Computed values

With r²SCAN, we obtain for GaB2N2P (space group I-4m2) (at 3 GPa) a wavenumber of the lowest-lying optical phonon at the Brillouin zone centre (negative if imaginary) of 212.1 cm⁻¹, a lattice thermal conductivity at 300 K, averaged over x, y and z of 41.51 W m-1 K-1, a lattice thermal conductivity perpendicular to the c axis at 300 K of 48.19 W m-1 K-1 and an average κ_L at 300 K (isotopically pure) of 44.08 W m-1 K-1. With PBEsol, we obtain for Ni2GeO4 (space group Fd-3m) (-1% biaxial strain in the (001) plane) a wavenumber of the lowest-lying optical phonon at the Brillouin zone centre (negative if imaginary) of 160.9 cm⁻¹. With MACE-MPA-0 (machine-learned potential), we obtain for Nb7Cu (space group P4/mmm) a wavenumber of the lowest-lying optical phonon at the Brillouin zone centre (negative if imaginary) of 111.6 cm⁻¹. With HSE06, we obtain for TiSi2-type Al2Ru (under uniaxial strain of +1.5% in the [010] direction) a wavenumber of the lowest-lying optical phonon at the Brillouin zone centre (negative if imaginary) of 135.3 cm⁻¹. Calculations on PtZnLa2O6 (space group R-3) with MACE-MPA-0 (machine-learned potential) yield a wavenumber of the lowest-lying optical phonon at the Brillouin zone centre (negative if imaginary) of 24.34 cm⁻¹. Calculations on BiAu2In (space group Pm) (at p = 2 GPa) with PBEsol yield a wavenumber of the lowest-lying optical phonon at the Brillouin zone centre (negative if imaginary) of 28.53 cm⁻¹. Calculations on Zr4Ti2WBi (space group Amm2) with MACE-MPA-0 (machine-learned potential) yield a wavenumber of the lowest-lying optical phonon at the Brillouin zone centre (negative if imaginary) of 49.94 cm⁻¹. Calculations on Cs2Na3LiSbAs (space group Pm) with PET-OMat-S (machine-learned potential) yield a wavenumber of the lowest-lying optical phonon at the Brillouin zone centre (negative if imaginary) of 28.69 cm⁻¹.